Simulation summary

Compound  Theory  Elastic constant (C11) [GPa]  Elastic constant (C12) [GPa]  Elastic constant (C13) [GPa]  Elastic constant (C22) [GPa]  Elastic constant (C23) [GPa]  Elastic constant (C33) [GPa]
ruarsite (RuAsS)  DFT (r2SCAN)  325  75.7  81.5  386  66.3  335